Calculated properties

PET-OMAD-S (machine-learned potential) predicts that MgS (F-43m) has an average linear thermal expansion coefficient at 300 K of 5.054 ppm/K, a thermodynamic Grüneisen parameter γ_th at 300 K of 0.523, a Cp (300 K) of 44.10 J/(mol K) and an entropy at 298.15 K of 52.64 J/(mol K). As measured, MgS (Fm-3m) has a heat capacity of 45.6 J/(mol K) (298 K) and a standard entropy of 50.33 J/(mol K) (298.15 K). As measured, MgS (cubic, Fm-3m) has a linear thermal expansion coefficient of 14.6 10⁻⁶/K.
a learned potential, harmonic, at constant volume, without any electrons' part, on a structure that the potential relaxed and DFT didn't predicts that V2Mo2Fe2Si5 (Ibam) has a harmonic heat capacity at 298 K by a learned potential of 235 J/(mol K).
r²SCAN predicts that CaNiAl3 (I4mm) has a ΔE_hull of 106 meV atom⁻¹, a cohesive energy E_c of 3.89 eV atom⁻¹, a DOS at the Fermi level of 0.45 per eV per atom, a bare Sommerfeld coefficient of 5.35 mJ/(mol K²) and a calculated density of 3.24 g cm⁻³.
r²SCAN predicts that Mg5ZrZn6 (Cmmm) has a ΔE_hull of 66 meV atom⁻¹, a cohesive energy E_c of 2.05 eV atom⁻¹, a DOS at the Fermi level of 0.33 per eV per atom, a bare Sommerfeld coefficient of 9.2 mJ/(mol K²) and a calculated density of 4.79 g cm⁻³.
r²SCAN gives Sc2CoAuGa4 (Amm2) a ΔE_hull of 50 meV atom⁻¹, a cohesive energy E_c of 4.00 eV atom⁻¹, a DOS at the Fermi level of 0.39 per eV per atom, a bare Sommerfeld coefficient of 7.36 mJ/(mol K²), a calculated density of 7.88 g cm⁻³ and a formation energy E_f calculated with spin–orbit coupling (SOC) of -0.571 eV atom⁻¹.
r²SCAN predicts that Ta3Mn (Immm) has a ΔE_hull of 90 meV atom⁻¹, a cohesive energy E_c of 6.75 eV atom⁻¹, a DOS at the Fermi level of 0.63 per eV per atom, a bare Sommerfeld coefficient of 5.92 mJ/(mol K²), a calculated density of 15.38 g cm⁻³ and a formation energy E_f calculated with spin–orbit coupling (SOC) of 0.010 eV atom⁻¹.
r²SCAN predicts that AgCu4F8 (C2/m) has a ΔE_hull of 128 meV atom⁻¹, a cohesive energy E_c of 3.52 eV atom⁻¹, a DOS at the Fermi level of 0.86 per eV per atom, a bare Sommerfeld coefficient of 26.4 mJ/(mol K²) and a calculated density of 4.45 g cm⁻³.
r2SCAN+rVV10, quasi-harmonic to first order, at constant pressure, with the electrons' part, if any predicts that Dy3SnSe2 (Immm) has a heat capacity at constant pressure at 300 K (r2SCAN) of 148.2 J/(mol K).
r2SCAN+rVV10 predicts that a-Al0.76Si0.24O0.679N0.627 (remark: a learned potential made the glass) has a vibrational entropy at 300 K of 1.46 k_B per atom and a zero-point vibrational energy (ZPVE) of 96.9 meV atom⁻¹.
r2SCAN, harmonic, at constant volume predicts that TiRhPt6BeSi (I4mm) has a harmonic heat capacity C_V at 298 K (r2SCAN) of 228 J/(mol K).
r²SCAN predicts that Pd8In2Sb (C2/m) has a ΔE_hull of 58 meV atom⁻¹, a cohesive energy E_c of 4.10 eV atom⁻¹, a DOS at the Fermi level of 0.42 per eV per atom, a bare Sommerfeld coefficient of 10.8 mJ/(mol K²), a calculated density of 11.1 g cm⁻³ and a formation energy E_f calculated with spin–orbit coupling (SOC) of -0.446 eV atom⁻¹.
r2SCAN+rVV10 gives RhSb3S8 (R-3m) a molar heat capacity at constant volume at 50 K of 68 J/(mol K), a molar heat capacity at constant volume at 100 K of 162 J/(mol K), a molar heat capacity at constant volume at 200 K of 248 J/(mol K), a molar heat capacity at constant volume at 298 K of 275 J/(mol K), a molar heat capacity at constant volume at 600 K of 293 J/(mol K) and a molar heat capacity at constant volume at 1000 K of 296 J/(mol K).